Computed values

compound	symmetry	case	method	remark	result
Lu2V2O7	#1	-	r²SCAN+U and HSE06	signs depend on the cell's orientation	piezoelectric stress coefficient (e21) 0.04 C/m²; piezoelectric stress coefficient (e22) 0.03 C/m²; piezoelectric stress coefficient (e23) -0.10 C/m²; piezoelectric stress coefficient (e24) -0.04 C/m²; piezoelectric stress coefficient (e25) 0.13 C/m²; piezoelectric stress coefficient (e26) -0.02 C/m²
WMoSiGe3	#38	-	DFT (r2SCAN)	-	energy of formation -0.1 eV per atom
BaPa(PO4)2	#15	-	DFT (r2SCAN)	-	energy of formation -3.1 eV per atom
Pa2ZnSi3	#187	-	DFT (r2SCAN)	-	states at the Fermi level per eV per atom of its element (Pa 6d) 0.48; states at the Fermi level per eV per atom of its element (Pa 5f) 2.05; states at the Fermi level per eV per atom of its element (Zn 3d) 0.027; states at the Fermi level per eV per atom of its element (Si 3p) 0.17
KLa5S8	#82	-	r²SCAN shifted to the HSE06 gap	-	refractive index at 589 nm (across c) 2.71; refractive index at 589 nm (along c) 2.73
CaZnO2	Pnma	-	DFT (r2SCAN)	-	density 4.80 g/cm³; energy above competing phases 34 meV/atom; cohesive energy 4.70 eV/atom
rutile TiO2	#136	free holes	r²SCAN with spin–orbit coupling	-	highest power factor over relaxation time (300 K) 6.7 ×10¹⁰ W/(m K² s); highest power factor over relaxation time (600 K) 17 ×10¹⁰ W/(m K² s); highest power factor over relaxation time (900 K) 31 ×10¹⁰ W/(m K² s)
Zr2Br3Cl3	#189	-	r²SCAN+rVV10	-	highest phonon frequency 332 cm-1; highest longitudinal phonon frequency at gamma 331 cm-1; mean phonon frequency 153 cm-1; Debye temperature of the mean phonon frequency 293 K; widest phonon gap 50 cm-1; zero point energy 28.4 meV/atom